Simulation summary

| Crystal | Symmetry | Functional | Result |
|---|---|---|---|
| NaCeCuCl6 | C2/c | r2SCAN+rVV10 | energy above the convex hull 70 meV/atom; atomisation energy per atom 3.84 eV per atom; DOS(E_F) 1.02 per eV per atom; γ_band 21.60 mJ/(mol K²); ρ 3.20 g/cm³ |
| IrIn3 | Pnma, orthorhombic | r²SCAN | energy above the convex hull 0.0 meV/atom; atomisation energy per atom 3.85 eV per atom; DOS(E_F) 0.37 per eV per atom; γ_band 3.48 mJ/(mol K²); ρ 10.66 g/cm³; heat of formation with spin-orbit effects included -0.263 eV per atom |
| Nb4SiB | P4/mcc, tetragonal | r²SCAN | energy above the convex hull 42 meV/atom; atomisation energy per atom 6.70 eV per atom; DOS(E_F) 0.44 per eV per atom; γ_band 6.30 mJ/(mol K²); ρ 7.58 g/cm³ |
| SrZnIn3 | I4mm, tetragonal | r²SCAN | energy above the convex hull 0.0 meV/atom; atomisation energy per atom 2.51 eV per atom; DOS(E_F) 0.24 per eV per atom; γ_band 2.80 mJ/(mol K²); ρ 6.38 g/cm³ |
| HfTi2Ni | P4/mmm, tetragonal | r²SCAN | energy above the convex hull 101 meV/atom; atomisation energy per atom 5.24 eV per atom; DOS(E_F) 0.95 per eV per atom; γ_band 8.92 mJ/(mol K²); ρ 8.46 g/cm³; heat of formation with spin-orbit effects included -0.154 eV per atom |
| V3Rh2Pd3 | Immm, orthorhombic | r²SCAN | energy above the convex hull 81 meV/atom; atomisation energy per atom 4.94 eV per atom; DOS(E_F) 0.77 per eV per atom; γ_band 14.48 mJ/(mol K²); ρ 9.92 g/cm³ |
| Au2InAlSe4 | I-4, tetragonal | r2SCAN+rVV10 | energy above the convex hull 121 meV/atom; atomisation energy per atom 3.53 eV per atom; DOS(E_F) 0.003 per eV per atom; γ_band 0.048 mJ/(mol K²); ρ 6.93 g/cm³; heat of formation with spin-orbit effects included -0.418 eV per atom |
| Rh2VAl | P4/mmm, tetragonal | r²SCAN | energy above the convex hull 23 meV/atom; atomisation energy per atom 5.57 eV per atom; DOS(E_F) 0.45 per eV per atom; γ_band 4.20 mJ/(mol K²); ρ 8.76 g/cm³ |